YAg5Zn2 (Immm); r2SCAN; reflectivity at 450 nm: 57 %; reflectivity at 550 nm: 72 %; reflectivity at 633 nm: 77 %; reflectivity at 650 nm: 78 %
NbRh6Sn (P4/mmm); r2SCAN; reflectivity at 450 nm: 67 %; reflectivity at 550 nm: 66 %; reflectivity at 633 nm: 62 %; reflectivity at 650 nm: 62 %
NbWSi (Pnma); r2SCAN; reflectivity at 450 nm: 52 %; reflectivity at 550 nm: 53 %; reflectivity at 633 nm: 54 %; reflectivity at 650 nm: 54 %
SrZn2Ga (Amm2); r2SCAN; reflectivity at 450 nm: 59 %; reflectivity at 550 nm: 54 %; reflectivity at 633 nm: 54 %; reflectivity at 650 nm: 54 %
In7Ga2 (P-31m); r2SCAN; reflectivity at 450 nm: 86 %; reflectivity at 550 nm: 86 %; reflectivity at 633 nm: 76 %; reflectivity at 650 nm: 75 %
Sr2Zn3Al (Fmmm); r2SCAN; reflectivity at 450 nm: 36 %; reflectivity at 550 nm: 64 %; reflectivity at 633 nm: 77 %; reflectivity at 650 nm: 79 %
LiIrSb (P4/nmm); r2SCAN; reflectivity at 450 nm: 40 %; reflectivity at 550 nm: 46 %; reflectivity at 633 nm: 46 %; reflectivity at 650 nm: 46 %
Ca2Pd3PtSi4 (P-4m2); r2SCAN; reflectivity at 450 nm: 47 %; reflectivity at 550 nm: 65 %; reflectivity at 633 nm: 70 %; reflectivity at 650 nm: 71 %